First-principles data

1. Sn2CuPd2 [C2/m, No. 12]: HSE12s electronic DOS in a window of about ±0.4 eV centered on the Fermi energy 0.234 states/eV per atom
2. Cu6AgGe [Amm2, No. 38]: DFT-r2SCAN electronic DOS in a window of about ±0.4 eV centered on the Fermi energy 0.263 states/eV per atom
3. TaSeS [P2/m], on the lattice of PtSeS: DFT-PBEsol electronic DOS in a window of about ±0.4 eV centered on the Fermi energy 0.622 states/eV per atom
4. Ti6Ge2Si [P31m], neutral Ti-on-Ge antisite, 54-atom cell: DFT-r2SCAN electronic DOS in a window of about ±0.4 eV centered on the Fermi energy 0.670 states/eV per atom